Computed values

MgZnGe2P4 (space group I-4) / r²SCANh / magnetic moment: 0.00 μB per formula unit
Co2 Ge2 Nd1 (space group I4/mmm, tetragonal) / DFT-r2SCAN (remark: 4f moments left out) / total spin moment: 0.00 μB per formula unit